First-principles data

Compound & Space group & Functional & Result \\
\hline
SiGe & Pmma & PET-OMAD-S (machine-learned potential) & unit cell volume 84.94 Å³; number of formula units Z 2; volume per atom 21.24 Å³ \\
Hf4GeC2P & P-6m2 & r2SCAN & unit cell volume (Z = 1) 124.1 Å³; volume per atom 15.51 Å³ \\